First-principles data

Q: What does HSE06 + SOC give for p-type carriers in orthorhombic Hf1 S5 Sr2 Zn1 (Cmc21, no. 36)?
A: The S at carrier concentration 1e+18 cm⁻³ and T = 900 K is 686 μV K⁻¹, the S at carrier concentration 1e+19 cm⁻³ and T = 900 K is 489 μV K⁻¹, the S at carrier concentration 1e+20 cm⁻³ and T = 900 K is 296 μV K⁻¹ and the S at carrier concentration 1e+21 cm⁻³ and T = 900 K is 130 μV K⁻¹.

Q: What does r2SCAN meta-GGA give for tetragonal Ga1 Ir1 Pd1 Sn1 Sr1 (P4/nmm, no. 129)?
A: The Ga 4p PDOS per atom integrated over occupied states is 2.3, the occupied Ga 4p band centre relative to EF is -2.65 eV, the Sn 5s PDOS per atom integrated over occupied states is 1.4, the occupied Sn 5s band centre relative to EF is -7.92 eV, the Sn 5p PDOS per atom integrated over occupied states is 2.7 and the occupied Sn 5p band centre relative to EF is -3.56 eV.